* cubic MgHg3Te4 in P-43m: HSE06 with spin-orbit coupling where it matters, at 300 K density-of-states mass of the holes in HSE06 0.77 mₑ
* c-BAs: hybrid DFT (HSE06) density-of-states mass of the holes in HSE06 0.55 mₑ, complexity factor of the holes in HSE06 2.1, hole mass in HSE06, in the lightest direction 0.33 mₑ, hole mass in HSE06, in the heaviest direction 0.33 mₑ, least vertical distance from the holes' band to the next, near its edge, in HSE06 0.00 eV, assured complexity factor of the holes in HSE06 2.1